Fe₆₇Si₁₀B₅P₁₈ metallic glass (at.%) by r²SCAN (remark: a learned potential made the glass; this method failed its lab check) → lattice thermal conductivity κ_L at 300 K 0.82 W/(m·K)
amorphous Co45Fe29P17B9 by r²SCAN (remark: a learned potential made the glass; this method failed its lab check) → lattice thermal conductivity κ_L at 300 K 0.83 W/(m·K)